formula, symmetry, method, remark, result
triclinic TlPdTc2O8, P-1, DFT-r2SCAN, -, mean Pd spin magnetic moment including the spin polarization it induces 0.63 μB
cubic Hf2RuAu, Fm-3m, DFT-HSE06, without LO-TO splitting, highest phonon wavenumber at q = 0 (without LO–TO splitting) 140 cm⁻¹